| compound | space group | method | result |
|---|---|---|---|
| AlFeSb | P3m1 | r2SCAN+rVV10 | unit-cell volume (Z = 6) 386.5 Å³ |
| Pb2SnSTe2 | P-3m1 | r2SCAN | unit-cell volume 185.7 Å³; number of atoms in the cell 6; volume per atom 30.95 Å³ |
| PtRuZrSi$_{2}$ | I$\bar{4}$m2 | MS2 | unit-cell volume 153.8 Å³; number of atoms in the cell 10 |
| AgAuCaO2 | C2/c | PBEsol | unit-cell volume 332.3 Å³; number of atoms in the cell 20 |
| RbNaLi2Cl6 | Pmm2 | PBEsol | unit-cell volume (10 atoms) 231.7 Å³ |
| Pt$_{2}$CoMg | P4/mmm | PBEsol | unit-cell volume 56.64 Å³; number of formula units Z 1; volume per atom 14.16 Å³ |
| Al$_{2}$In$_{2}$NSb$_{3}$ | P3m1 | HSE06 | unit-cell volume 215.5 Å³; number of formula units Z 1; volume per atom 26.93 Å³ |
| Os$_{3}$O$_{8}$ | Cmmm | r2SCAN+rVV10 | unit-cell volume (22 atoms) 280.9 Å³; volume per atom 12.77 Å³ |
| CuTlSe | Cmcm | r2SCAN | unit-cell volume (12 atoms) 325.8 Å³ |
| AlRh$_{2}$Si$_{2}$ | C2/m | PBEsol | unit-cell volume 143.3 Å³; number of atoms in the cell 10 |
| Pb2HgS3 | C2/m | r2SCAN | unit-cell volume 309.7 Å³; number of formula units Z 2 |
| fluorite-type Ga$_{2}$Pt | - | rev-vdW-DF2 | unit-cell volume 216.2 Å³; number of atoms in the cell 12; volume per atom 18.02 Å³ |